Calculated properties

Within r2SCAN, In2Au2Ag3 (space group C2/m, no. 12) is found to have a (ρλ)_max (worst transport axis) of 12.4 ×10⁻¹⁶ Ω m². Within r2SCAN, Au2PtPd3 (space group P4/mmm, no. 123) is found to have a (ρλ)_max (worst transport axis) of 13.9 ×10⁻¹⁶ Ω m² and a current spin polarisation P of 24 %. Pt4Sr2Ge3As (space group P-4m2, no. 115) was studied in r2SCAN, where its (ρλ)_max (worst transport axis) equals 74.7 ×10⁻¹⁶ Ω m². AgPt2Pd3 (space group P4/mmm, no. 123) was studied in r2SCAN, where its (ρλ)_max (worst transport axis) equals 12.2 ×10⁻¹⁶ Ω m² and its current spin polarisation P equals 9 %. Within r2SCAN, IrFe3La2Ge4 (space group P-4m2, no. 115) is found to have a (ρλ)_max (worst transport axis) of 56.4 ×10⁻¹⁶ Ω m². Within r2SCAN, LaRh2Pt (space group R-3m) is found to have a (ρλ)_max (worst transport axis) of 23.5 ×10⁻¹⁶ Ω m². LaNiCu2Zn (space group Imm2) was studied in r2SCAN, where its (ρλ)_max (worst transport axis) equals 17.7 ×10⁻¹⁶ Ω m². W3Ta4 (space group R-3m, no. 166) was studied in r2SCAN, where its (ρλ)_max (worst transport axis) equals 6.78 ×10⁻¹⁶ Ω m².